Calculations on AsSe2 (C2) with r2SCAN+rVV10 yield a volume of 26 Å³ per atom.
With r2SCAN+rVV10 with HSE06 band edges, we obtain for a hydrogen interstitial (H(i)) in antimony trisulfide (C2/m) (in the growth regime where the defect forms most readily) a formation energy with Fermi level at valence band top (charge +1) of -0.04 eV and a formation energy with Fermi level at valence band top (charge -1) of 2.56 eV.
Calculations on Mn6Fe6GeSi3 (R-3m) with r2SCAN yield a states at the Fermi level of 0.44 per eV per atom.
With DD-RSH-CAM, we obtain for a lithium dopant on a calcium site (Li(Ca)) in baghdadite (Ca3ZrSi2O9) (on the 4e position, fractional coordinates 0.36, 0.08, 0.39) (remark: further charges may be stable) a transition level above valence band (0/-1) of 2.18 eV and a transition level below conduction band (0/-1) of 6.17 eV.
With r2SCAN+rVV10 with HSE06 band edges, we obtain for C2/c LaNbO4(22-1) on Pnma TlF3(101) a valence offset (film less substrate) of 2.65 eV and a conduction offset (film less substrate) of 4.67 eV.
With r2SCAN, we obtain for RaSrGa4O8 (Imm2) a mean Bader charge (Ra) of 1.68 e, a mean Bader charge (Sr) of 1.66 e, a mean Bader charge (Ga) of 1.90 e and a mean Bader charge (O) of -1.37 e.
Calculations on CuMnP2S6 (C2) with r2SCAN+rVV10 yield a vibrational free energy (50 K) of 46 meV/atom, a vibrational free energy (100 K) of 43 meV/atom, a vibrational free energy (200 K) of 27 meV/atom, a vibrational free energy (298 K) of 3 meV/atom, a vibrational free energy (600 K) of -113 meV/atom and a vibrational free energy (1000 K) of -324 meV/atom.
With r2SCAN, we obtain for MgZn2S3 (Cmc21) (T = 600 K) a frequency below which heat is carried (50%) of 45 cm-1 and a frequency below which heat is carried (90%) of 105 cm-1.
Calculations on ScSn3 (Pm-3m) (NSP calculation) with r2SCAN+rVV10 yield a shear modulus of 10.1 GPa and a Young's modulus of 28.8 GPa.
With r2SCAN+U, we obtain for Eu2UF8 (I4/mmm) a resistivity times mean free path along worst axis of 321 ×10⁻¹⁶ Ω m² and a spin polarisation of current of 100 %.
With HSE06, we obtain for a boron dopant on a carbon site next to a vacant carbon site (B(C)–Vac(C)) in β-silicon carbide a binding energy (positive if they attract) (Fermi level at the valence band's top) of 0.31 eV, a binding energy (positive if they attract) (Fermi level at mid-gap) of 1.15 eV, a binding energy (positive if they attract) (Fermi level at the conduction band's bottom) of 0.64 eV and a binding energy (positive if they attract) (between neutral defects) of 2.02 eV.
With r2SCAN, we obtain for a (11-20)-cut slab of GaAl3P3As (≈10-Å-thick layer with the outermost As substituted by Sb, indices in the ordered crystal's lattice basis) an electron affinity of 3.8 eV.
With r2SCAN, we obtain for BaB4O7 (Pmn21) (at 600 K) a cubic forces at classical thermal displacements percent of harmonic of 15, a four phonon percent of heat carrying phonons scattering of 6 and a tunnelling percent of conductivity of 14.
Calculations on P-3m1 MgI2(0001) on Pnma PbBi2S4(100) with r2SCAN+rVV10 yield a work of separation of 0.240 J/m², a shortest distance across of 3.64 Å and an interface dipole of -0.220 eV.
With r2SCAN+rVV10, we obtain for cubic ZrN(100) on cubic Ge(100) (remark: this method failed a lab check: work of separation) a work of separation of 1.77 J/m².
Calculations on Na4ScSbO6 (C2) with r2SCAN yield an elastic constant (C11) of 214 GPa, an elastic constant (C12) of 63.3 GPa, an elastic constant (C13) of 31.7 GPa, an elastic constant (C22) of 217 GPa, an elastic constant (C23) of 29.0 GPa and an elastic constant (C33) of 163 GPa.